Simulation summary

Crystal; Symmetry; Theory; Result
Pt5SnP; No. 123; PET-OMat-S (machine-learned potential); lowest zone-centre optic mode frequency (negative when imaginary) 48.30 cm-1
ZnAu2SiO4; No. 7; HSE06 hybrid DFT; computed lowest direct bandgap 2.92 eV